Crystal	Symmetry	System	Method	Result
Sr$_2$Li$_2$CoO$_2$S$_2$	I4/mmm	+1.5% axial strain in the [001] direction	r2SCAN+SOC	density of states N(E) averaged over approximately E$_F$ ± 0.2 eV 0.292 states/eV per atom; maximum spin magnetic moment on a single atom 2.036 Bohr magnetons; magnitude of the largest atomic orbital magnetic moment 0.079 Bohr magnetons
ScTaPt$_4$Ga$_2$	P-6m2	-	N12	density of states N(E) averaged over approximately E$_F$ ± 0.2 eV 0.476 states/eV per atom
ZrOsSi	P-62m	on the lattice of ZrOsGe	HISS	density of states N(E) averaged over approximately E$_F$ ± 0.2 eV 0.383 states/eV per atom
ZrTiZnGa	I-4m2	(001) plane strained biaxially by -3.6%	rSCAN	density of states N(E) averaged over approximately E$_F$ ± 0.2 eV 0.724 states/eV per atom; average Fermi velocity 3.980 10⁵ m/s